Computed values

We ran r2SCAN on cubic IrCoTiMg (space group F-43m, no. 216) and found that its electron occupation of the 3d subshell per titanium atom is 2.9, its barycentre of the filled part of the Ti 3d band referenced to the Fermi energy is -2.30 eV, its electron occupation of the 3d subshell per cobalt atom is 8.0, its barycentre of the filled part of the Co 3d band referenced to the Fermi energy is -1.65 eV, its electron occupation of the 5d subshell per iridium atom is 8.3 and its barycentre of the filled part of the Ir 5d band referenced to the Fermi energy is -3.05 eV. We ran r2SCAN on Zn on Ga's site next to a vacancy of In in InGaZnO4 (space group P2/m) (an ordered alloy) (remark: Zn_Ga–v_In(+1) can rearrange into a lower defect; the host may rearrange around Zn_Ga–v_In(+1); a lower state of Zn_Ga–v_In(+1) may be missing; Zn_Ga–v_In can rearrange into a lower defect; the host may rearrange around v_In(0)) and found that its association energy (isolated defects minus complex) for (Zn_{Ga}–Vac_{In}) (q = +1) from Zn_{Ga} (q = +1) + Vac_{In} (q = 0) is 0.13 eV. When TlBiSb (space group P-6m2) is calculated with r2SCAN, intrinsic part, bands filled at 300 K, the spin Hall conductivity (r2SCAN) is 830 ħ/e S/cm and the SHC for spin along the spin-current direction (r2SCAN) is 271 ħ/e S/cm. When the (110) surface of cubic ZnCd₃S₄ (space group P-43m, no. 215) (terminated by CdZnS₂ over S, from the bulk band edges) is calculated with HSE06, the VBM depth below vacuum is 6.74 eV. When the (001) surface of monoclinic GaSO₄F (space group C2/c, no. 15) (terminated by a half layer of Ga over O) is calculated with r2SCAN, the surface formation energy is 0.75 J m-2. When orthorhombic BiSbS₃ (space group Pnma, no. 62) is calculated with r2SCAN+rVV10, the principal EFG component V_zz at the Bi site is 8.27 ×10²¹ V/m², the asymmetry parameter of the electric field gradient at Bi is 0.47, the magnitude of e²qQ/h at the Bi site is 84.3 MHz, the highest-frequency Bi NQR line is 13.8 MHz, the principal EFG component V_zz at the Sb site is -18.1 ×10²¹ V/m² and the asymmetry parameter of the electric field gradient at Sb is 0.13. When tetragonal Al₁₆Fe₃Sc₄ (space group P4/mmm, no. 123) is calculated with r2SCAN, the principal EFG component V_zz at the Sc site is 1.06 ×10²¹ V/m², the asymmetry parameter of the electric field gradient at Sc is 0.46, the magnitude of e²qQ/h at the Sc site is 5.63 MHz and the highest-frequency Sc NQR line is 1.18 MHz. We ran r2SCAN+rVV10 on monoclinic C₁₁H₂₀N₂O (space group P2₁, no. 4) and found that its energy separation between the two highest valence bands is 0.00 eV. We ran r2SCAN+rVV10 with HSE06 band edges on cubic NiAl(110) on top of tetragonal AlInAs₂(100) [zincblende (110)] (remark: this method failed a lab check: a barrier's change between two metals on one substrate) and found that its n-SBH is 0.42 eV and its p-SBH is 0.97 eV. We ran r2SCAN on hexagonal SnTi₄C₂S (space group P-6m2, no. 187) and found that its atomic volume is 13.7 Å³/atom. When trigonal CuIr₂ (space group P-3m1, no. 164) is calculated with r2SCAN, the ε″ (interband, 0.5 eV) is 81, the ε″ (interband, 0.75 eV) is 75, the ε″ (interband, 1 eV) is 77, the ε″ (interband, 1.25 eV) is 59, the ε″ (interband, 1.5 eV) is 44 and the ε″ (interband, 2 eV) is 24. We ran r2SCAN with spin–orbit coupling on tetragonal GaAg₂BSe₄ (space group I-4, no. 82) and found that its undoped a-axis Seebeck coefficient at 900 K is -498 μV/K and its intrinsic Seebeck coefficient along the c axis at 900 K is -625 μV/K. When trigonal Ti₄AlN₅ (space group P3m1, no. 156) (wavelength: 800, thickness: 10) is calculated with r2SCAN, for the best-conducting or the mean polarisation (remark: above a zero of ε1 at 2.54 eV that is too damped to count), the energy of the lowest-lying plasmon mode for the most conducting or the mean polarization is 12.36 eV. We ran r2SCAN+rVV10 on monoclinic SnZnAg₂TeS₃ (space group Cm, no. 8) and found that its n-type DOS effective mass is 0.13 m₀, its 300 K effective density of conduction-band states N_C is 1.1e+18 per cm³, its gap to the next-higher conduction band is 1.75 eV, its effective mass of holes is 0.75 m₀, its hole DOS mass m_dh is 3.0 m₀ and its effective density of states for holes at T = 300 K is 1.3e+20 per cm³. When Re(0001) on Ni2Si(100) (Co2Si structure) is calculated with r2SCAN+rVV10, the ideal work of separation (W_sep) is 4.37 J m-2, the work of adhesion (lesser of the work of separation and twice the metal surface energy) is 4.37 J m-2, the wetting angle is 69 deg and the interface distance d_int is 1.79 Å. We ran r2SCAN+rVV10 on triclinic C₁₄H₁₂Br₂N₈O₄Pd (space group P-1, no. 2) and found that its principal EFG component V_zz at the Br site is 39.5 ×10²¹ V/m², its asymmetry parameter of the electric field gradient at Br is 0.07, its magnitude of e²qQ/h at the Br site is 295 MHz and its highest-frequency Br NQR line is 148 MHz. We ran r2SCAN with spin–orbit coupling on LaSiP3 (space group P21/c) (remark: The undoped crystal's own electrons and holes change the coefficient by 10 μV/K or more up to 10¹⁸ per cm³ at 900 K, and the second set's often at heavier doping and lower temperature too. Those values hang on the gap, and on giving electrons and holes the same relaxation time. r2SCAN usually makes a gap too narrow. HSE06 gives these bands a gap of 1.27 eV) and found that its thermopower S (undoped, best-conducting direction, 600 K) is 170 μV/K, its undoped Seebeck coefficient along the second-best conducting direction at 600 K is -390 μV/K, its undoped Seebeck coefficient along the second-best conducting direction at 900 K is -212 μV/K, its zero-doping Seebeck coefficient at 600 K in the third most conductive principal direction is -733 μV/K and its zero-doping Seebeck coefficient at 900 K in the third most conductive principal direction is -471 μV/K. We ran HSE06 on tetragonal Mn₃Nb₂V (space group P4/mmm, no. 123) and found that its density of states N(E) averaged over approximately E_F ± 0.2 eV is 0.197 states/eV per atom. We ran r2SCAN on hexagonal lanthanum fluoride selenide (space group P6₃/mmc, no. 194) and found that its dω_max/dP is 7.2 cm-1/GPa, its −d ln ω_max/d ln V is 2.00, its lowest mode Grüneisen parameter γ_i, excluding modes below 50 cm-1 is 0.23 and its volumetric elastic modulus is 83 GPa. When rhombohedral CoGeTe₃ (space group R-3, no. 148) (at 600 K) is calculated with r2SCAN+rVV10, the lattice thermal conductivity κ_L is 5.0 W m-1 K-1, the monoisotopic lattice thermal conductivity is 5.0 W m-1 K-1, the lattice contribution to the thermal conductivity with 100 nm grains is 2.8 W m-1 K-1, the lattice thermal diffusivity is 3.1 mm²/s, the C_V/V is 1.59 MJ/(m³ K) and the heat-capacity-weighted anharmonic linewidth (% of frequency) is 3.5. When Ag2ZnSiTe4 (space group I-42m) is calculated with r2SCAN+rVV10, the ΔH_f is -0.16 eV/atom. When Ni2Au2In5Bi (space group P3m1) is calculated with r2SCAN+rVV10, the ΔH_f is -0.08 eV/atom. We ran r2SCAN on Mg2NiPd (space group Fm-3m) and found that its R at λ = 450 nm is 54 %, its R at λ = 550 nm is 63 %, its R at λ = 633 nm is 63 % and its R at λ = 650 nm is 63 %. We ran r2SCAN+U+rVV10 on CsLiFe2I8 (space group P-3) and found that its ΔH_f is -0.72 eV/atom. When tetragonal BeCo₂Ti (space group P4/mmm, no. 123) is calculated with r2SCAN, the atomic volume is 11.0 Å³/atom. We ran HSE06 with spin–orbit coupling on monoclinic RbSb₂ (space group C2/m, no. 12) and found that its σ/τ in the direction of maximum conductivity at zero doping and T = 600 K is 0.0021 ×10¹⁸ per Ω m s, its σ/τ in the direction of maximum conductivity at zero doping and T = 900 K is 0.061 ×10¹⁸ per Ω m s, its electrical conductivity divided by relaxation time (undoped, second-best conducting axis, 600 K) is 0.0017 ×10¹⁸ per Ω m s, its electrical conductivity divided by relaxation time (undoped, second-best conducting axis, 900 K) is 0.047 ×10¹⁸ per Ω m s, its electrical conductivity divided by relaxation time (undoped, third-best conducting axis, 600 K) is 0.00084 ×10¹⁸ per Ω m s and its electrical conductivity divided by relaxation time (undoped, third-best conducting axis, 900 K) is 0.024 ×10¹⁸ per Ω m s. When Al substituting for Ta (Al_{Ta}) in TaO glass (atomic ratio Ta:O = 28.6:71.4) (mean over sites) is calculated with HSE06 (remark: this method missed its lab check; a learned potential made the glass), the unrelaxed charge transition level from E_VBM, -1 → -2 in the -1 geometry is 3.07 eV and the vertical defect level below E_c, charge state -1 to -2 is 1.81 eV. When LaRh4As3 (space group P4/mmm) is calculated with r2SCAN, the calculated band gap is 0.00 eV. When triclinic C₇H₁₇EuO₁₁ (space group P-1, no. 2) is calculated with r2SCAN+rVV10, the stiffness coefficient c24 is -1.2 GPa, the stiffness coefficient c25 is -8.9 GPa, the stiffness coefficient c26 is 2.5 GPa, the stiffness coefficient c34 is 0.9 GPa, the stiffness coefficient c35 is 0.9 GPa and the stiffness coefficient c36 is 2.2 GPa. We ran LDA on trigonal AlGa₇N₅As₃ (space group P3m1, no. 156) (-4.5% biaxial strain in the (0001) plane, other dimensions held) and found that its density of states N(E) averaged over approximately E_F ± 0.4 eV is 0.112 states/eV per atom. When tetragonal BiCa₂Ba₂AsO (space group I4mm, no. 107) (at 300 K) is calculated with r2SCAN+rVV10, the phonon thermal conductivity along the a axis is 3.4 W m-1 K-1, the phonon thermal conductivity along b is 3.4 W m-1 K-1 and the c-axis lattice thermal conductivity is 1.5 W m-1 K-1. We ran r2SCAN on triclinic Ta₂BaF₁₂ (space group P1, no. 1) (remark: signs depend on the cell's orientation) and found that its piezoelectric coefficient e21 is 0.03 C/m2, its piezoelectric coefficient e22 is 0.07 C/m2, its piezoelectric coefficient e23 is -0.17 C/m2, its piezoelectric coefficient e24 is -0.03 C/m2, its piezoelectric coefficient e25 is -0.10 C/m2 and its piezoelectric coefficient e26 is -0.06 C/m2.